crystal, space group, theory, result
AsBiPd2, "R-3m, rhombohedral", r2SCAN, resistivity times mean free path along worst axis 13.8 ×10⁻¹⁶ Ω m²
Al2BFe2Y, "P4/mmm, tetragonal", r2SCAN, quadrupole coupling size (Al) 2.74 MHz; highest NQR line (Al) 0.823 MHz; field gradient Vzz (B) 1.30 ×10²¹ V/m²; field gradient's asymmetry (B) 0.04; quadrupole coupling size (B) 1.27 MHz; highest NQR line (B) 0.636 MHz